Calculated properties

Crystal; Space group; Method; Result
Ni2Co3Te3O16; Cm, #8; r2SCAN+U; unit cell volume (Z = 2) 545.8 Å³
Sr3SnSe; Pm-3m, #221; HSE12s; unit cell volume (Z = 1) 194.4 Å³